First-principles data

r2SCAN meta-GGA gives Ba2Zn4InSn3 (P-4m2, tetragonal) a nearest-neighbour Zn–Sn distance of 2.69 Å, a nearest-neighbour Zn–In distance of 2.83 Å and a nearest-neighbour Ba–Sn distance of 3.57 Å.

r2SCAN meta-GGA predicts that NdPmO2S (P3m1) has a nearest-neighbour Pm–O distance of 2.36 Å, a nearest-neighbour Nd–O distance of 2.37 Å and a nearest-neighbour Pm–S distance of 2.97 Å.

r2SCAN meta-GGA gives ScHfIrAu (P4mm, tetragonal) a nearest-neighbour Hf–Ir distance of 2.79 Å, a nearest-neighbour Sc–Ir distance of 2.85 Å and a nearest-neighbour Sc–Au distance of 2.94 Å.

r2SCAN meta-GGA gives La2AgPtO6 (C2/m) a nearest-neighbour Pt–O distance of 2.01 Å, a nearest-neighbour Ag–O distance of 2.16 Å and a nearest-neighbour La–O distance of 2.34 Å.